Within optPBE-vdW, RbNaHgF6 (P312) is found to have a volume of the unit cell of 178.0 Å³ and a number of atoms in the cell of 9. Ir₄Cd₂B₃ (Amm2, #38) was studied in r2SCAN+rVV10, where its cell volume (Z = 2) equals 237.1 Å³. SrSnWO6 (P312) was studied in DFT (LDA), where its volume of the conventional unit cell (Z = 1) equals 126.8 Å³. Within DFT-r2SCAN, Rb₃Sr₂PuO₆ (C2/m, #12) is found to have a unit-cell volume of 445.9 Å³, a number of atoms in the cell of 24 and a volume per atom of 18.58 Å³. fcc Ca was studied in DFT-r2SCAN, where its cell volume V equals 173.0 Å³ and its number of atoms in the cell equals 4. Within PET-OMat-S (machine-learned potential), SnSi₂O₆ (C222, #21) is found to have a cell volume V (18 atoms) of 297.1 Å³ and a volume per atom of 16.50 Å³. YCu₂Al₃ (P6/mmm, #191) was studied in DFT-r2SCAN, where its volume of the unit cell (Z = 1) equals 98.54 Å³ and its volume per atom equals 16.42 Å³. COS (R3m, #160) was studied in rVV10, where its unit cell volume (hexagonal axes, Z = 3) equals 181.8 Å³. BaSrZr₂O₆ (P4/mmm, #123) was studied in rigid-ion Morse (force field), where its volume of the unit cell equals 145.8 Å³, its number of formula units Z equals 1 and its volume per atom equals 14.58 Å³. UCu₂P₂ (P-3m1, #164) was studied in DFT-PBEsol, where its unit cell volume equals 80.79 Å³ and its number of formula units Z equals 1. Within DFT-r2SCAN, La2MnTiO6 (P21/c) is found to have a cell volume (20 atoms) of 253.8 Å³ and a volume per atom of 12.69 Å³. AgSbS₂ (I4₁/amd, #141) was studied in DFT (LDA), where its unit cell volume (16 atoms) equals 318.9 Å³ and its volume per atom equals 19.93 Å³. TiCo₄Ag₃ (I4/mmm, #139) was studied in EAM (force field), where its unit-cell volume equals 229.8 Å³ and its number of formula units Z equals 2. Zr4C3S (R-3m) was studied in DFT-PBEsol, where its unit cell volume (hexagonal axes) equals 335.3 Å³ and its number of formula units Z equals 3. Pt₁₂Zn₃Ge (P4/mmm, #123) was studied in DFT-r2SCAN, where its volume of the conventional unit cell (Z = 1) equals 237.9 Å³. Within DFT-r2SCAN, Au2InGaS4 (I-4) is found to have a unit-cell volume of 362.0 Å³, a number of formula units Z of 2 and a volume per atom of 22.62 Å³. Mg5Pd (P4/mmm) was studied in MACE-MPA-0 (machine-learned potential), where its unit cell volume (Z = 1) equals 123.2 Å³. PbSnSeS (P4/mmm, #123) was studied in SevenNet-l3i5 (machine-learned potential), where its cell volume V (Z = 1) equals 109.4 Å³ and its volume per atom equals 27.35 Å³. Within r2SCAN+rVV10, Pr(CN₂)F (Cmcm, #63) is found to have a cell volume of 254.0 Å³ and a number of formula units Z of 4. Within PET-OMAD-S (machine-learned potential), W₂ReO₉ (Cmmm, #65) is found to have a unit cell volume of 357.2 Å³ and a number of formula units Z of 2. Within DFT-PBEsol, Y₂AuIr (Fm-3m, #225) is found to have a unit cell volume of 332.2 Å³ and a number of formula units Z of 4. Rb₃ZnO₃ (C2/m, #12) was studied in DFT-r2SCAN, where its cell volume equals 561.7 Å³ and its number of formula units Z equals 4. Within DFT-PBE, Na₃Ag₂F₅ (Immm, #71) is found to have a cell volume (Z = 2) of 285.7 Å³ and a volume per atom of 14.28 Å³. MoRu₃ (P6₃/mmc, #194) was studied in DFT-r2SCAN, where its volume of the conventional unit cell (Z = 2) equals 111.7 Å³.